r2SCAN with spin–orbit coupling run on orthorhombic YPdAs (Pnma) (remark: The undoped crystal's own electrons and holes change the coefficient by 10 μV/K or more up to 10¹⁹ per cm³ at 300 K, up to 10²⁰ at 600 K and up to 10²⁰ at 900 K, and the second set's often at heavier doping and lower temperature too. Those values, of which some even have their sign reversed, hang on the gap, and on giving electrons and holes the same relaxation time. r2SCAN can close a real gap. HSE06 gives these bands a gap of 0.02 eV) finished: σ_c/τ (undoped, 300 K) = 2.3 ×10¹⁸ per Ω m s, σ_c/τ (undoped, 600 K) = 6.4 ×10¹⁸ per Ω m s, σ_c/τ (undoped, 900 K) = 11 ×10¹⁸ per Ω m s
HSE06 with spin–orbit coupling run on Si2Se (Cmcm) finished: σ/τ at zero doping and T = 300 K = 0.00016 ×10¹⁸ per Ω m s, σ/τ at zero doping and T = 600 K = 0.050 ×10¹⁸ per Ω m s, σ/τ at zero doping and T = 900 K = 0.41 ×10¹⁸ per Ω m s
r2SCAN with spin–orbit coupling run on Zr3N4 (Pnma) finished: relaxation-time-normalized electrical conductivity of the undoped crystal parallel to the a axis at 900 K = 0.0013 ×10¹⁸ per Ω m s, b-axis electrical conductivity per relaxation time σ/τ of the undoped material at 900 K = 0.0023 ×10¹⁸ per Ω m s, σ_c/τ (undoped, 900 K) = 0.00078 ×10¹⁸ per Ω m s
HSE06 with spin–orbit coupling run on RuBi4I2 (I4/m) finished: relaxation-time-normalized electrical conductivity of the undoped crystal parallel to the a axis at 600 K = 0.0037 ×10¹⁸ per Ω m s, relaxation-time-normalized electrical conductivity of the undoped crystal parallel to the a axis at 900 K = 0.089 ×10¹⁸ per Ω m s, σ_c/τ (undoped, 600 K) = 0.0041 ×10¹⁸ per Ω m s, σ_c/τ (undoped, 900 K) = 0.093 ×10¹⁸ per Ω m s